DFT results

With r2SCAN, we obtain for La12Ni2Pb3 (space group I4/mmm) a volume of 32.1 Å³ per atom.